First-principles data

* tau-Ni21Sn2B6: DFT-r2SCAN number of 2p electrons per boron atom in filled states 2.8, centre of gravity of the occupied B 2p states with respect to the Fermi energy -4.80 eV